DFT results

According to LDA, Na2PbGeSe4 (Cm, monoclinic) has a unit-cell volume of 378.1 Å³ and a number of formula units Z of 2.